DFT results

According to r2SCANh, C40 VSi2 (space group P6422) has a unit cell volume (Z = 3) of 111.4 Å³ and a volume per atom of 12.38 Å³.
At the rVV10 level, tetragonal CdSn$_{3}$O$_{4}$ (space group P4mm, No. 99) shows a unit cell volume of 148.8 Å³ and a number of formula units Z of 1.